## monoclinic Mg3 Mo1 N4 (C2)
DFT (r2SCAN) results
cell volume: 164.2 Å³
number of formula units Z: 2
volume per atom: 10.26 Å³

## hexagonal Co3 Cu1 (P-6m2)
PET-OMat-S (machine-learned potential) results
cell volume: 44.28 Å³
number of formula units Z: 1
volume per atom: 11.07 Å³

## monoclinic K2 Se5 (C2/m)
DFT (r2SCAN) results
cell volume: 399.1 Å³
number of atoms in the cell: 14

## Fr2HfH6 (P-3m1)
PET-MAD-S 1.6 (machine-learned potential) results
cell volume: 195.6 Å³
number of atoms in the cell: 9

## tetragonal Mg5 Zr3 (I4/mmm)
PET-OMAD-S (machine-learned potential) results
cell volume: 343.5 Å³
number of formula units Z: 2
volume per atom: 21.47 Å³

## tetragonal Cu1 In1 Se4 Zn2 (I-4)
r2SCAN+rVV10 results
cell volume: 372.6 Å³
number of atoms in the cell: 16
volume per atom: 23.29 Å³

## monoclinic Be1 Bi2 S4 (P2_1/c)
DFT (r2SCAN) results
cell volume: 680.1 Å³
number of formula units Z: 4

## hexagonal Fe1 Ga2 Hf6 (P-62m)
DFT (r2SCAN) results
cell volume: 171.8 Å³
number of formula units Z: 1